r²SCAN gives Ti2InN in P63/mmc an ω_log (r2SCAN) of 27.7 meV, a defect-free London length λL with the r2SCAN functional of 70 nm, a clean-limit coherence length (r2SCAN) of 309 nm, a superconducting gap variation over the Fermi surface (r2SCAN) of 118 % and an electron–phonon coupling constant times mean square phonon energy in r2SCAN of 542 meV².